Calculated properties

Y4Ir7Si6 (Im-3m) was studied in r2SCAN meta-GGA, where its DOS(E$_{F}$) (with SOC) equals 0.38 per eV per atom and its atomisation energy per atom including spin-orbit effects equals 6.31 eV per atom.
Within r2SCAN meta-GGA, TlPt(PO$_{4}$)$_{2}$ (R$\bar{3}$, #148) is found to have a DOS(E$_{F}$) (with SOC) of 0.43 per eV per atom.
Within r2SCAN meta-GGA, Au8Al2Si (Immm) is found to have a DOS(E$_{F}$) (with SOC) of 0.28 per eV per atom.
FrNaIn$_{2}$Bi$_{2}$ (P$\bar{3}$m1, #164) was studied in r2SCAN+rVV10, where its DOS(E$_{F}$) (with SOC) equals 0.22 per eV per atom.
Ba2Au4Ge3Bi (P-4m2) was studied in r2SCAN meta-GGA, where its DOS(E$_{F}$) (with SOC) equals 0.46 per eV per atom.
Sc$_{2}$Pt$_{2}$Ag (P4/mbm, #127) was studied in r2SCAN meta-GGA, where its DOS(E$_{F}$) (with SOC) equals 0.67 per eV per atom.
Zr$_{6}$SbN (R$\bar{3}$, #148) was studied in r2SCAN meta-GGA, where its DOS(E$_{F}$) (with SOC) equals 0.71 per eV per atom.
LaSnOSe$_{2}$ (P4/nmm, #129) was studied in r2SCAN+rVV10, where its DOS(E$_{F}$) (with SOC) equals 0.17 per eV per atom.
Hf$_{2}$AuAl (P4/mmm, #123) was studied in r2SCAN meta-GGA, where its DOS(E$_{F}$) (with SOC) equals 0.79 per eV per atom.
BaPdPtAu$_{3}$ (P$\bar{6}$m2, #187) was studied in r2SCAN meta-GGA, where its DOS(E$_{F}$) (with SOC) equals 0.30 per eV per atom.
AuBiSb (C2, #5) was studied in r2SCAN+rVV10, where its DOS(E$_{F}$) (with SOC) equals 0.35 per eV per atom.
SrCoIrP$_{2}$ (I$\bar{4}$m2, #119) was studied in r2SCAN meta-GGA, where its DOS(E$_{F}$) (with SOC) equals 0.45 per eV per atom.
Within r2SCAN+rVV10, RbTl2U3Se8 (Cm) is found to have a DOS(E$_{F}$) (with SOC) of 0.15 per eV per atom.
La$_{2}$MgRh$_{4}$Sb$_{3}$ (P$\bar{4}$m2, #115) was studied in r2SCAN meta-GGA, where its DOS(E$_{F}$) (with SOC) equals 0.54 per eV per atom.
Within r2SCAN meta-GGA, In8IrO8 (Fm-3m) is found to have a DOS(E$_{F}$) (with SOC) of 0.41 per eV per atom.
PdPtAl2 (Fm-3m) was studied in r2SCAN meta-GGA, where its DOS(E$_{F}$) (with SOC) equals 0.31 per eV per atom.